compound & symmetry & functional & result \\
\hline
CaSc$_{4}$Ni$_{5}$ & P4/mmm & r2SCAN & interband part of Im ε(ω) at a photon energy of 3 eV 11; interband part of Im ε(ω) at a photon energy of 5 eV 9.6 \\
ThCuSi & P$\bar{6}$m2 & r2SCAN & interband part of Im ε(ω) at a photon energy of 0.5 eV 0.77; interband part of Im ε(ω) at a photon energy of 0.75 eV 7.7; interband part of Im ε(ω) at a photon energy of 1 eV 22; interband part of Im ε(ω) at a photon energy of 1.25 eV 34; interband part of Im ε(ω) at a photon energy of 1.5 eV 25; interband part of Im ε(ω) at a photon energy of 2 eV 19 \\
Zr3CS3 & P21/m & r2SCAN & interband part of Im ε(ω) at a photon energy of 3 eV 8.6; interband part of Im ε(ω) at a photon energy of 5 eV 7.6 \\
Ba5GeBr5 & C2/m & r2SCAN+rVV10 & interband part of Im ε(ω) at a photon energy of 0.5 eV 2.6; interband part of Im ε(ω) at a photon energy of 0.75 eV 1.7; interband part of Im ε(ω) at a photon energy of 1 eV 1.9; interband part of Im ε(ω) at a photon energy of 1.25 eV 3.1; interband part of Im ε(ω) at a photon energy of 1.5 eV 3.7; interband part of Im ε(ω) at a photon energy of 2 eV 3.1 \\
SrMg$_{4}$Ge$_{2}$ & P4$_{2}$/mnm & r2SCAN & interband part of Im ε(ω) at a photon energy of 3 eV 15; interband part of Im ε(ω) at a photon energy of 5 eV 4.7 \\
AuIn$_{6}$Ge$_{2}$ & P$\bar{6}$2m & r2SCAN & interband part of Im ε(ω) at a photon energy of 0.5 eV 127; interband part of Im ε(ω) at a photon energy of 0.75 eV 109; interband part of Im ε(ω) at a photon energy of 1 eV 78; interband part of Im ε(ω) at a photon energy of 1.25 eV 67; interband part of Im ε(ω) at a photon energy of 1.5 eV 56; interband part of Im ε(ω) at a photon energy of 2 eV 30 \\
Nb$_{4}$WMn$_{5}$ & P4/mmm & r2SCAN & interband part of Im ε(ω) at a photon energy of 0.5 eV 21; interband part of Im ε(ω) at a photon energy of 0.75 eV 18; interband part of Im ε(ω) at a photon energy of 1 eV 24; interband part of Im ε(ω) at a photon energy of 1.25 eV 28; interband part of Im ε(ω) at a photon energy of 1.5 eV 36; interband part of Im ε(ω) at a photon energy of 2 eV 47 \\
La$_{3}$Ir$_{2}$Zn$_{4}$ & C2/m & r2SCAN & interband part of Im ε(ω) at a photon energy of 0.5 eV 91; interband part of Im ε(ω) at a photon energy of 0.75 eV 62; interband part of Im ε(ω) at a photon energy of 1 eV 36; interband part of Im ε(ω) at a photon energy of 1.25 eV 27; interband part of Im ε(ω) at a photon energy of 1.5 eV 21; interband part of Im ε(ω) at a photon energy of 2 eV 14 \\
PtCu$_{7}$ & Fm$\bar{3}$m & r2SCAN & interband part of Im ε(ω) at a photon energy of 0.5 eV 37; interband part of Im ε(ω) at a photon energy of 0.75 eV 92; interband part of Im ε(ω) at a photon energy of 1 eV 46; interband part of Im ε(ω) at a photon energy of 1.25 eV 29; interband part of Im ε(ω) at a photon energy of 1.5 eV 23; interband part of Im ε(ω) at a photon energy of 2 eV 16 \\
Mn$_{6}$NiPdN$_{2}$ & P4/mmm & r2SCAN & interband part of Im ε(ω) at a photon energy of 0.5 eV 39; interband part of Im ε(ω) at a photon energy of 0.75 eV 27; interband part of Im ε(ω) at a photon energy of 1 eV 28; interband part of Im ε(ω) at a photon energy of 1.25 eV 24; interband part of Im ε(ω) at a photon energy of 1.5 eV 21; interband part of Im ε(ω) at a photon energy of 2 eV 17 \\
La3Rh2Ge4 & C2/m & r2SCAN & interband part of Im ε(ω) at a photon energy of 3 eV 13; interband part of Im ε(ω) at a photon energy of 5 eV 8.9 \\
HfTi2AlN & P4/mmm & r2SCAN & interband part of Im ε(ω) at a photon energy of 3 eV 18; interband part of Im ε(ω) at a photon energy of 5 eV 6.3 \\
Zr$_{5}$Ru$_{6}$Sb & Immm & r2SCAN & interband part of Im ε(ω) at a photon energy of 0.5 eV 39; interband part of Im ε(ω) at a photon energy of 0.75 eV 24; interband part of Im ε(ω) at a photon energy of 1 eV 24; interband part of Im ε(ω) at a photon energy of 1.25 eV 29; interband part of Im ε(ω) at a photon energy of 1.5 eV 31; interband part of Im ε(ω) at a photon energy of 2 eV 22 \\
Ti$_{2}$Pd$_{9}$Zn & P4/mmm & r2SCAN & interband part of Im ε(ω) at a photon energy of 3 eV 24; interband part of Im ε(ω) at a photon energy of 5 eV 6.0 \\
W3Fe & Cmmm & r2SCAN & interband part of Im ε(ω) at a photon energy of 0.5 eV 85; interband part of Im ε(ω) at a photon energy of 0.75 eV 66; interband part of Im ε(ω) at a photon energy of 1 eV 39; interband part of Im ε(ω) at a photon energy of 1.25 eV 32; interband part of Im ε(ω) at a photon energy of 1.5 eV 29; interband part of Im ε(ω) at a photon energy of 2 eV 27 \\
Ti$_{3}$Au$_{2}$Ga$_{3}$ & Immm & r2SCAN & interband part of Im ε(ω) at a photon energy of 0.5 eV 76; interband part of Im ε(ω) at a photon energy of 0.75 eV 48; interband part of Im ε(ω) at a photon energy of 1 eV 39; interband part of Im ε(ω) at a photon energy of 1.25 eV 30; interband part of Im ε(ω) at a photon energy of 1.5 eV 28; interband part of Im ε(ω) at a photon energy of 2 eV 22 \\
As2 Cu1 Sc1 & P4/nmm & r2SCAN & interband part of Im ε(ω) at a photon energy of 3 eV 16; interband part of Im ε(ω) at a photon energy of 5 eV 8.6 \\
MoCo$_{8}$ & I4/mmm & r2SCAN & interband part of Im ε(ω) at a photon energy of 3 eV 23; interband part of Im ε(ω) at a photon energy of 5 eV 5.8 \\
La$_{3}$Pt$_{4}$Al$_{4}$ & Immm & r2SCAN & interband part of Im ε(ω) at a photon energy of 3 eV 14; interband part of Im ε(ω) at a photon energy of 5 eV 6.8 \\
Y$_{2}$MgIr$_{4}$Ga$_{3}$ & P$\bar{4}$m2 & r2SCAN & interband part of Im ε(ω) at a photon energy of 3 eV 17; interband part of Im ε(ω) at a photon energy of 5 eV 6.6 \\
YAu$_{4}$Al$_{8}$Si & I4/mmm & r2SCAN & interband part of Im ε(ω) at a photon energy of 3 eV 18; interband part of Im ε(ω) at a photon energy of 5 eV 7.3 \\
Ca$_{2}$Pd$_{3}$Bi$_{4}$ & I4/mmm & r2SCAN+rVV10 & interband part of Im ε(ω) at a photon energy of 3 eV 10; interband part of Im ε(ω) at a photon energy of 5 eV 6.4 \\
Nb$_{3}$S$_{4}$ & P$\bar{3}$m1 & r2SCAN+rVV10 & interband part of Im ε(ω) at a photon energy of 3 eV 12; interband part of Im ε(ω) at a photon energy of 5 eV 8.1 \\
MgMnAu$_{2}$ & P4/mmm & r2SCAN & interband part of Im ε(ω) at a photon energy of 0.5 eV 73; interband part of Im ε(ω) at a photon energy of 0.75 eV 38; interband part of Im ε(ω) at a photon energy of 1 eV 19; interband part of Im ε(ω) at a photon energy of 1.25 eV 16; interband part of Im ε(ω) at a photon energy of 1.5 eV 13; interband part of Im ε(ω) at a photon energy of 2 eV 14 \\